Calculated properties

r2SCAN with spin–orbit coupling run on HgTiO3 in R-3c, holes finished: max. power factor/τ (Seebeck magnitude ≥ 100 μV/K, T = 300 K) = 9.8 ×10¹⁰ W/(m K² s)
DFT (r2SCAN) run on TlBiP2S7 in P21/c finished: formation energy relative to the convex hull = 0.0 meV per atom, atomisation energy per atom = 3.30 eV atom⁻¹, theoretical density = 4.21 g/cm³, formation energy E_f calculated with spin–orbit coupling (SOC) = -0.363 eV atom⁻¹